DFT results

crystal, space group, method, result
face-centered tetragonal indium, -, r²SCAN, volume of the unit cell 52.59 Å³; number of atoms in the cell 2; volume per atom 26.29 Å³
PbAs2O6, P-31m, r²SCAN, volume of the conventional unit cell 114.6 Å³; number of atoms in the cell 9; volume per atom 12.73 Å³